First-principles data

With PBEsol, we obtain for body-centered cubic V a volume of the conventional unit cell (2 atoms) of 25.91 Å³.
With PBE, we obtain for monoclinic InGaAs2 [Cm] a unit cell volume (24 atoms) of 650.5 Å³.
With r²SCAN+rVV10, we obtain for tetragonal Zr3Ir [I-42m] a unit cell volume (32 atoms) of 658.2 Å³.
With PBEsol, we obtain for rutile VO2 [P42/mnm] a volume of the conventional unit cell of 57.66 Å³ and a number of formula units Z of 2.
With r²SCAN+D4, we obtain for zinc-blende BeO a cell volume (8 atoms) of 54.49 Å³ and a volume per atom of 6.811 Å³.
With PET-OMat-S (machine-learned potential), we obtain for trigonal GaAlBN3 [P3m1] a unit cell volume (Z = 2) of 113.8 Å³.
With rev-vdW-DF2, we obtain for Bi4Se3Te3 [R3m] a conventional cell volume (hexagonal axes) of 952.0 Å³ and a number of atoms in the cell of 30.
Calculations on monoclinic In2S2Te [Cc] with SCAN+rVV10 yield a unit cell volume (20 atoms) of 597.8 Å³ and a volume per atom of 29.89 Å³.
Calculations on monoclinic Y5O7 [C2/m] with HSE06 yield a cell volume (24 atoms) of 325.4 Å³ and a volume per atom of 13.56 Å³.
With LDA, we obtain for orthorhombic Sc4BiTe3 [Cmmm] a cell volume V (16 atoms) of 387.8 Å³ and a volume per atom of 24.24 Å³.
Calculations on monoclinic Mg2Pt2TiMnO8 [C2/m] with PBEsol yield a volume of the unit cell (Z = 2) of 336.8 Å³ and a volume per atom of 12.03 Å³.
Calculations on Be6Ti5N9 [R-3m] with r2SCAN yield a volume of the conventional unit cell (hexagonal axes) of 490.8 Å³, a number of formula units Z of 3 and a volume per atom of 8.180 Å³.
Calculations on orthorhombic Au6InSn [Cmmm] with PET-OMat-S (machine-learned potential) yield a cell volume V (Z = 2) of 317.1 Å³.
With LDA, we obtain for BaSrBi2B2S8 [Cm] a conventional cell volume of 622.8 Å³, a number of formula units Z of 2 and a volume per atom of 22.24 Å³.
With PBE, we obtain for orthorhombic BiSeI [Pnma] a unit cell volume of 405.3 Å³, a number of formula units Z of 4 and a volume per atom of 33.77 Å³.
With SevenNet-0 (machine-learned potential), we obtain for Ba5Te3SSe [Cm] a unit cell volume of 797.5 Å³ and a number of formula units Z of 2.